First-principles data

ordered Sn$_{0.5}$Si$_{0.5}$O$_2$ [#216] / DFT-r2SCAN / unit cell volume: 533.9 Å³ / number of atoms in the cell: 24 / volume per atom: 22.25 Å³
cubic RbPbCl$_3$ / r²SCAN+rVV10 / unit cell volume (Z = 1): 176.8 Å³
Cd$_2$ScBiO$_6$ [#146] / SevenNet-0 (machine-learned potential) / unit cell volume (hexagonal axes): 405.2 Å³ / number of formula units Z: 3
Mg$_3$CdSe$_2$Te$_2$ [#160] / DFT-r2SCAN / cell volume V (hexagonal axes): 731.0 Å³ / number of formula units Z: 3